First-principles data

crystal & symmetry & system & method & remark & result \\
\hline
BaYZn₃CoO₇ & Cmc2₁ & - & r²SCAN+U & - & mean Bader charge (Ba) 1.61 e; mean Bader charge (Y) 2.25 e; mean Bader charge (Zn) 1.26 e; mean Bader charge (Co) 1.60 e; mean Bader charge (O) -1.32 e \\
Ce₂Ir₃PdSi₄ & P4̄m2 & - & GGA-PBEsol & - & lowest optical phonon at the zone centre (negative if imaginary) 72.31 cm⁻¹ \\
CdHClF₂ & P2₁/m & - & r²SCAN+rVV10 shifted to the HSE06 gap & - & refractive index at long wavelengths 1.79; electronic permittivity 3.20; refractive index at 589 nm 1.82; birefringence at long wavelengths 0.076; birefringence at 589 nm 0.085; Abbe number 38 \\
Be2SnGeP4 & I-4 & Sm on Sn's site, in the growth that favours it most & r²SCAN with HSE06 band edges & - & formation energy with Fermi level in mid gap 2.63 eV \\
MoSi₂ (001) on LaBO₃ (101) & - & - & r²SCAN+rVV10 & this method failed a lab check: work of separation & work of separation 0.79 J/m² \\
gillespite I (BaFeSi₄O₁₀) & - & - & r²SCAN+U & - & distance to the next valence band of its spin 0.00 eV; distance to the valence top of the other spin 0.28 eV \\
a-Si₀.₁Se₀.₉ & - & - & r²SCAN+rVV10 & a learned potential made the glass & density 3.963 g/cm³; Young's modulus 12.036 GPa; mean coordination 2.200; mean bond length 2.336 Å; formation energy -0.060 eV/atom \\
CaAsSe₃ & P2₁/c & - & r²SCAN+rVV10 shifted to the HSE06 gap & - & refractive index at 589 nm (at 13° from a) 3.03; refractive index at 589 nm (along b) 3.11; refractive index at 589 nm (at 47° from c) 3.28 \\
Ba₃ThSe₅S₂ & Imm2 & chlorine at the sulfur position, optimal growth conditions for forming the defect & r²SCAN+rVV10 with HSE06 band edges & - & formation energy with Fermi level in mid gap 0.59 eV \\
Sc2AgSn & Fm-3m & - & LDA & - & theoretical band gap 0.00 eV \\
Nb2Fe3Sn & P63/mmc & - & r²SCAN & - & permittivity at 633 nm (ε1) 3.3; permittivity at 633 nm (ε2) 23 \\
MoCoGa & F4̄3m & - & r²SCAN & - & shear modulus 98 GPa; Young's modulus 253 GPa \\
Y₂PdAg & Fm3̄m & - & GGA-PBEsol & - & density of states within about 0.4 eV of the Fermi level 0.721 states/eV per atom \\
C₄H₈ErNO₈ & P2₁ & - & r²SCAN+rVV10 & - & mean Bader charge (N) -1.18 e; mean Bader charge (H) 0.30 e; mean Bader charge (Er) 2.33 e; mean Bader charge (C) 1.70 e; mean Bader charge (O) -1.29 e \\
BaSr₃Mg₄ & P4/mmm & - & r²SCAN & - & interband ε2 (0.5 eV) 70; interband ε2 (0.75 eV) 28; interband ε2 (1 eV) 13; interband ε2 (1.25 eV) 8.9; interband ε2 (1.5 eV) 9.2; interband ε2 (2 eV) 13 \\
Ti3TaIn2C2 & P3m1 & - & LDA & - & theoretical band gap 0.00 eV \\